{"formula": "hexagonal Mg35Se", "sg": "P-6m2, hexagonal", "xc": "r2SCAN", "conventional cell volume [Å³]": 803.9, "number of atoms in the cell": 36, "volume per atom [Å³]": 22.33}
{"formula": "orthorhombic Fe2SbAs", "sg": "Pmmn, orthorhombic", "xc": "r2SCAN", "volume of the unit cell [Å³]": 133.0, "number of formula units Z": 2}
{"formula": "cubic ZrCo2Zn", "sg": "Fm-3m, cubic", "xc": "r2SCAN", "volume of the conventional unit cell [Å³]": 222.7, "number of formula units Z": 4}
{"formula": "monoclinic Cr2RuRh", "sg": "Cm, monoclinic", "xc": "r2SCAN", "unit-cell volume (Z = 2) [Å³]": 108.0, "volume per atom [Å³]": 13.50}